When FeGa3 (iron trigallide) in P4_2/mnm is calculated with DFT-PBEsol, the lowest optical phonon frequency at Γ (imaginary shown as negative) is 66.99 1/cm.
When corundum-type iridium(III) oxide is calculated with MACE-MPA-0 (machine-learned potential), the lowest optical phonon frequency at Γ (imaginary shown as negative) is 108.0 1/cm.
When TaTi3Mo4 in Pmmm is calculated with DFT-PBEsol, the lowest optical phonon frequency at Γ (imaginary shown as negative) is 77.55 1/cm.
When Cu2NiO2 in R-3m is calculated with DFT-r2SCAN (remark: doubtful), the lowest optical phonon frequency at Γ (imaginary shown as negative) is 104.3 1/cm.
We ran DFT-r2SCAN on zinc-blende beryllium sulfide in F-43m ((110)-plane biaxial strain: +2%) and found that its lowest optical phonon frequency at Γ (imaginary shown as negative) is 522.6 1/cm.
When Pd8Au3 in C2/m is calculated with MACE-MPA-0 (machine-learned potential), the lowest optical phonon frequency at Γ (imaginary shown as negative) is 54.94 1/cm.
When Gd3RbNa2S6 in C2/m is calculated with DFT-PBEsol, the lowest optical phonon frequency at Γ (imaginary shown as negative) is 73.73 1/cm.
We ran DFT-PBEsol on InAl2B2As5 in R3m and found that its lowest optical phonon frequency at Γ (imaginary shown as negative) is 34.84 1/cm.
We ran DFT-r2SCAN on HfTiCu in I4mm (+3% uniaxial strain along [100]) and found that its lowest optical phonon frequency at Γ (imaginary shown as negative) is 136.5 1/cm.
When Si3CO8 in C2 is calculated with DFT-r2SCAN, the lowest optical phonon frequency at Γ (imaginary shown as negative) is 56.22 1/cm, the direction-averaged optical dielectric constant is 2.178 and the long-wavelength index of refraction (isotropic average) is 1.476.
We ran PET-OMAD-S (machine-learned potential) on RuN2 in Pnnm (at 9 GPa) and found that its lowest optical phonon frequency at Γ (imaginary shown as negative) is 182.2 1/cm.
When Zr6Ti4MgAg in I4/mmm is calculated with DFT-PBEsol, the lowest optical phonon frequency at Γ (imaginary shown as negative) is 68.68 1/cm.